Calculated properties

rVV10 gives a free-standing 2D crystal of GeNi3Te2 (space group P63/mmc) (1 ML) a work function of 4.5 eV.

DFT (r2SCAN) gives the (010) face of B3CrV (space group Cmcm) (Cr termination above B) a work function of 4.1 eV.

DFT (r2SCAN) predicts that the (001) face of Ir3Rh (space group I4/mmm) (RhIr termination above 2 Ir) has a work function of 5.4 eV.

DFT (r2SCAN) predicts that the (110) face of α-Si4Zr5 has a work function of 3.4 eV.

DFT (r2SCAN) gives the (103) surface of MnFeGa2 (space group P4/mmm) a work function of 4.4 eV.

HSE12s predicts that the (110) face of Al5Ni4Ru (space group C2/m) (7.7-Å-thick slab) has a work function of 4.6 eV.

DFT (r2SCAN) gives the (100) surface of PrCo2In (space group Pmma) (ending in Co over PrCoIn) a work function of 3.9 eV.

DFT (r2SCAN) gives the (20-1) face of In3La3Ni2 (space group C2/m) (a half-occupied layer of La termination above In) a work function of 2.8 eV.

r2SCAN+rVV10 gives the (010) face of BiInS2 (space group Pmc21) a work function of 4.0 eV.

DFT (r2SCAN) gives the (100) surface of InCr2Se4 (space group Fd-3m) (ending in 2 Se over 2 Cr) a work function of 5.0 eV.

hybrid DFT (HSE06) gives the (110) surface of PtCu4 (space group I4/mmm) (7.7 Å film) a work function of 4.7 eV.

DFT (r2SCAN) predicts that the (11-22) face of N5Ti6 (space group P63/mcm) has a work function of 3.5 eV.

rev-vdW-DF2 gives the (11-20) surface of NbAu2 (space group P6/mmm) (9.2 Å film) a work function of 5.4 eV.

DFT (r2SCAN) predicts that the (100) surface of CaNiGe (space group P4/nmm) (ending in half a plane of CaNiGe over CaNiGe) has a work function of 3.5 eV.

DFT (r2SCAN) gives the (110) face of L21 CuNi2Sn (CuNi2Sn termination above CuNi2Sn) a work function of 4.7 eV.

r2SCAN+D3(BJ) predicts that the (10-10) surface of Sc2ZrO (space group P63/mmc) (10.9 Å film) has a work function of 2.9 eV.

r2SCAN+rVV10 gives the (10-10) surface of BaPtSb (space group P-6m2) (ending in half a plane of Pt over Ba) a work function of 3.2 eV.

DFT (r2SCAN) gives the (001) face of C5NbTi5 (space group C2/m) (a half-occupied layer of Ti termination above TiC) a work function of 3.1 eV.

DFT (r2SCAN) predicts that the (101) face of Pr5Tl3 (space group I4/mcm) (Pr termination above Tl) has a work function of 3.2 eV.

DFT (r2SCAN) gives the (100) face of AlAu2GaY (space group P4/nmm) (AlAu2GaY termination above AlAu2GaY) a work function of 4.3 eV.

DFT (r2SCAN) gives the (001) surface of Ti5Mn4Fe (space group P4/mmm) (ending in Ti over Mn, Ti, Mn and Ti) a work function of 3.6 eV.

DFT (r2SCAN) gives the (0001) face of Fe6Ge2Si (space group P-62m) (Fe3Si termination above Fe3Ge2) a work function of 3.9 eV.

DFT (r2SCAN) predicts that the (010) surface of Pt4Pd3 (space group Immm) (7.8 Å film) has a work function of 5.5 eV.

DFT (PBEsol) gives the (101) face of GaMg4Sn (space group P4/mmm) (15.2-Å-thick slab) a work function of 3.7 eV.